First-principles data

With MACE-MPA-0 (machine-learned potential), we obtain for Y$_3$IrZn$_2$ in P4/mmm (remark: without LO-TO splitting) a highest-frequency Γ mode without LO–TO splitting of 165 cm-1. With r²SCAN, we obtain for Nb$_2$Ge in Pnma a calculated bandgap of 0.00 eV. As measured, Nb2Ge (phase not stated) has a band gap of 0 eV (a metal, no gap). With r²SCAN, we obtain for the (001) surface of LaMgPdGe2 in I-4m2 (ending in half a plane of Ge over La) a work function φ of 3.98 eV. With PBEsol, we obtain for ZnAl$_5$O$_8$ in F$\bar{4}$3m a rigidity modulus of 70 GPa and an E-modulus of 188 GPa. Calculations on p-type carriers in Ag$_2$In$_2$SiSe$_6$ in Cc with HSE06 with spin–orbit coupling yield a (PF/τ)_max (300 K, abs(S) ≥ 100 μV/K) of 7.4 ×10¹⁰ W/(m K² s). With r²SCAN with spin–orbit coupling, we obtain for holes in In2SnTe4 in I-4 (remark: The undoped crystal's own electrons and holes change the coefficient by 10 μV/K or more up to 10¹⁹ per cm³ at 600 K and up to 10¹⁹ at 900 K, and the second set's often at heavier doping and lower temperature too. Those values, of which some even have their sign reversed, hang on the gap, and on giving electrons and holes the same relaxation time. r2SCAN usually makes a gap too narrow. HSE06 gives these bands a gap of 0.66 eV) a (PF/τ)_max (300 K) of 20 ×10¹⁰ W/(m K² s), a (PF/τ)_max (600 K) of 46 ×10¹⁰ W/(m K² s) and a (PF/τ)_max (900 K) of 62 ×10¹⁰ W/(m K² s). With r²SCAN, we obtain for Ho$_2$NiSn$_6$ in Cmmm an optical reflectivity R at 450 nm of 54 %, an optical reflectivity R at 550 nm of 57 %, an optical reflectivity R at 633 nm of 61 % and an optical reflectivity R at 650 nm of 62 %. With LDA, we obtain for YCo$_2$Si$_2$ in I4/mmm (remark: doubtful: it includes the strain energy of another functional's geometry) a ΔE$_f$ of -0.94 eV atom⁻¹. With PBEsol, we obtain for Gd$_3$ScO in Pm$\bar{3}$m (at 1.5 GPa) (remark: not the ground state) a lowest zone-centre optic mode frequency (negative when imaginary) of 99.69 cm-1. Calculations on FeNi$_2$Pt in I$\bar{4}$m2 with r²SCAN yield a calculated bandgap of 0.00 eV. With HSE06 with spin–orbit coupling, we obtain for holes in AlNbO4 in C2/m (remark: The holes are so heavy that they may hop rather than move in bands, which the calculation assumes) a Seebeck coefficient α for a doping density of 1e+18/cm³ at 900 K of 790 μV K⁻¹, a Seebeck coefficient α for a doping density of 1e+19/cm³ at 900 K of 592 μV K⁻¹, a Seebeck coefficient α for a doping density of 1e+20/cm³ at 900 K of 393 μV K⁻¹ and a Seebeck coefficient α for a doping density of 1e+21/cm³ at 900 K of 192 μV K⁻¹. Calculations on Ca2Ni4InSb3 in P-4m2 with r²SCAN yield a Ca 3d partial density of states at the Fermi level per eV per Ca atom of 0.36, a Ni 3d partial density of states at the Fermi level per eV per Ni atom of 0.63, an In 5s partial density of states at the Fermi level per eV per In atom of 0.058, an In 5p partial density of states at the Fermi level per eV per In atom of 0.38, a Sb 5s partial density of states at the Fermi level per eV per Sb atom of 0.032 and a Sb 5p partial density of states at the Fermi level per eV per Sb atom of 0.42. Calculations on Y$_3$IrPdAgIn$_3$ in P$\bar{6}$ with r²SCAN (remark: metallic, and in good metals electrons carry most of the heat) yield a Pugh ratio (K/G) of 2.40, a longitudinal wave velocity of 4.09 km/s, a transverse acoustic velocity of 2.12 km/s, a mean acoustic wave velocity of 2.37 km/s, a Debye temperature of 252 K and a glass limit of κ$_{lat}$ of 0.59 W/m·K. With HSE06, we obtain for C on B's site next to a vacancy of B in h-BN in P63/mmc a total magnetic moment in charge state 0 of 2 Bohr magnetons, a total magnetic moment in charge state -1 of 1 Bohr magnetons and a total magnetic moment in charge state -2 of 0 Bohr magnetons. With r²SCAN, we obtain for the 193Ir Mössbauer spectrum of Ca$_2$Ir$_4$SnGe$_3$ in P$\bar{4}$m2 an average Mössbauer isomer shift (IS) referenced to iridium metal of 0.09 mm/s. Calculations on Mg$_3$Se$_2$Te in Imm2 with LDA yield a calculated bandgap of 1.96 eV. Calculations on HfZrRh in Cmcm with r²SCAN yield a colour parameter L* of 80, a CIELAB a* of -2, a CIE b* of 4 and a metric chroma C*$_{ab}$ of 5. With r²SCAN shifted to the HSE06 gap, we obtain for Mg$_3$Sn(CO$_3$)$_4$ in R32 a refractive index in the long-wavelength limit of 1.77, an ion-clamped dielectric constant of 3.14, a real part of the complex refractive index at 589 nm of 1.80, a Δn(λ → ∞) of 0.199, a birefringence (λ = 589 nm) of 0.215 and a constringence of 35. Calculations on NaBa$_3$SbO$_6$ in R$\bar{3}$c with r²SCAN yield an electron effective mass for density of states calculations of 0.45 m₀, an effective conduction band density of states (300 K) of 7.5e+18 cm^-3, an energy separation between the two lowest conduction bands of 0.70 eV, a hole effective mass of 3.3 m₀, a DOS effective mass m*$_{DOS}$ (holes) of 6.1 m₀ and a N$_V$ (300 K) of 3.8e+20 cm^-3. Calculations on RbFe(SeO$_3$)(SeO$_4$) in R$\bar{3}$m with r²SCAN+U yield a percentage change in lattice constant a for a volume change of 1% of 0.05 and a percent c-axis strain at 1% volumetric strain of 0.89. Calculations on ordered Sn$_{0.75}$Ge$_{0.25}$ in P$\bar{4}$m2 with r²SCAN yield a wavenumber shift per unit pressure of the highest-lying mode of 5.2 cm-1/GPa, a −∂ln ν/∂ln V for the topmost phonon mode of 1.17, a γ$_{min}$ for phonon modes with ω ≥ 50 cm-1 of 1.17 and a B$_0$ of 48 GPa. With r²SCAN, we obtain for ScMgZrZn in P4mm an on-site magnetic moment m_Zr of 0.27 Bohr magnetons. With r²SCAN, we obtain for CaCuO2 in Cmcm (at 300 K) a cutoff frequency for 50% of the phonon heat transport of 87 cm-1 and a cutoff frequency for 90% of the phonon heat transport of 256 cm-1. Calculations on C$_{12}$H$_{12}$AgNO$_3$S in P2$_1$ with r²SCAN+rVV10 shifted to the HSE06 gap yield a refractive index in the long-wavelength limit of 1.77, an ion-clamped dielectric constant of 3.12, a real part of the complex refractive index at 589 nm of 1.80, a Δn(λ → ∞) of 0.235, a birefringence (λ = 589 nm) of 0.260 and a constringence of 29.